Sn6SiO8 (F-43m) by PBEsol => calculated minimum vertical band gap 1.621 eV
magnesium indium tantalum oxide (Mg2InTaO6) (R3, rhombohedral) by r2SCAN => electron Fröhlich coupling constant 2.68, E_b (electron polaron) 217 meV, electron-polaron mass m_pol 2.0 mₑ, mean energy of the longitudinal polar phonons 78 meV
AgIn2NiBi2 intermetallic (F222, orthorhombic) by BEEF-vdW => calculated E_gap 0.00 eV
BaMgCoGa2 intermetallic (P4/mmm, tetragonal) by PBEsol+DMFT => calculated E_gap 0.00 eV